DFT results

Calculations on SrAgSnTe3 [P21/m] with r2SCAN+rVV10 yield an energy above the hull (EAH) of 85 meV per atom, an atomization energy per atom of 3.42 eV/atom, a Fermi-level density of states of 0.49 per eV per atom, a bare electronic specific heat coefficient γ of 6.90 mJ/(mol K²), a crystal density of 6.22 g cm⁻³ and a SOC-corrected formation energy of -0.728 eV/atom. With PBEsol+DMFT, we obtain for NbPtSi [Pnma] a Sommerfeld coefficient γ of 4.332 mJ/(mol K²). Calculations on Cs₂InAmI₆ [Fm3̄m] with r2SCAN+rVV10 yield an energy above the hull (EAH) of 56 meV per atom, an atomization energy per atom of 2.91 eV/atom, a Fermi-level density of states of 0.42 per eV per atom, a bare electronic specific heat coefficient γ of 9.9 mJ/(mol K²), a crystal density of 4.78 g cm⁻³ and a SOC-corrected formation energy of -1.339 eV/atom. Calculations on HfNbMoIr [F4̄3m] with DFT (r2SCAN) yield an energy above the hull (EAH) of 42 meV per atom, an atomization energy per atom of 6.94 eV/atom, a Fermi-level density of states of 0.26 per eV per atom, a bare electronic specific heat coefficient γ of 2.44 mJ/(mol K²), a crystal density of 13.78 g cm⁻³ and a SOC-corrected formation energy of -0.561 eV/atom.